r2SCAN predicts that K₂BaCaNb₂O₈ (space group P-3m1, #164) has a unit cell volume of 240.7 Å³, a number of formula units Z of 1 and a volume per atom of 17.19 Å³.
PBEsol gives YAsTe (space group Pnma, #62) a unit cell volume of 289.5 Å³, a number of formula units Z of 4 and a volume per atom of 24.12 Å³.